First-principles data

DFT-PBE gives δ′-Al₃Li (Pm3̄m) a magnetic moment per formula unit of 0.00 μB.